PBEsol predicts that Hg4Se3S (P-43m) has a cell volume V of 224.9 Å³ and a number of atoms in the cell of 8.

r2SCAN+D3(BJ) predicts that AlInP2 (P-4m2) has a cell volume V of 90.69 Å³ and a number of formula units Z of 1.

PET-OMat-S (machine-learned potential) gives Pt3Al (Pm-3m) a cell volume V of 60.14 Å³, a number of formula units Z of 1 and a volume per atom of 15.04 Å³.

r²SCAN predicts that Sc2YLuO6 (Pmn21) has a cell volume V (20 atoms) of 241.4 Å³ and a volume per atom of 12.07 Å³.

HSE06 predicts that Pb6SeTe5 (C2/m) has a cell volume V (Z = 2) of 808.8 Å³.

PET-OMat-S (machine-learned potential) predicts that MgMn3Hg2Te6 (C2) has a cell volume V of 811.6 Å³ and a number of formula units Z of 2.

r2SCAN+U predicts that Cu23Lu24GeO72 (P-1) has a cell volume V of 1301 Å³ and a number of atoms in the cell of 120.

r2SCAN+U predicts that CsCr2F6 (P212121) has a cell volume V of 649.8 Å³ and a number of atoms in the cell of 36.

r2SCAN+rVV10 gives ScAgRb2I6 (Fm-3m) a cell volume V of 1592 Å³, a number of formula units Z of 4 and a volume per atom of 39.80 Å³.

r²SCAN gives Ir4BiPb3O14 (C2/m) a cell volume V of 554.8 Å³ and a number of formula units Z of 2.

PBEsol gives MoSc2Si2 (P4/mbm) a cell volume V (Z = 2) of 167.0 Å³.

PBE predicts that Te (tellurium) (Pm-3m) has a cell volume V (1 atom) of 32.80 Å³.

PET-OMAD-S (machine-learned potential) gives Ag2Al2Se3Te (C2) a cell volume V (16 atoms) of 407.3 Å³.

optB88-vdW gives WMoSe4 (P-6m2) a cell volume V of 130.0 Å³ and a number of atoms in the cell of 6.

r2SCAN+rVV10 gives CuGeAsS (R3m) a cell volume V (hexagonal axes, Z = 3) of 237.6 Å³.

r²SCAN predicts that Au2Lu (P6/mmm) has a cell volume V of 62.09 Å³ and a number of formula units Z of 1.